Simulation summary

| Formula | Space group | System | Functional | Result |
|---|---|---|---|---|
| Ba4As2S | I-42d | - | r2SCAN+rVV10 | mean on site force constant (Ba) 60 N/m; mean on site force constant (As) 68 N/m; mean on site force constant (S) 46 N/m |
| FeGd3O6 | Cmc2_1 | absolute temperature 300 K | r2SCAN+U | frequency below which heat is carried in 100 nm grains (50%) 62 cm-1; frequency below which heat is carried in 100 nm grains (90%) 186 cm-1 |
| La2Rh3RuSb4 | P-4m2 | 121Sb Mössbauer spectrum | r2SCAN | mean isomer shift against InSb 1.77 mm/s |
| Ac2BrNS | C2/m | - | HSE06 | computed band gap 2.11 eV |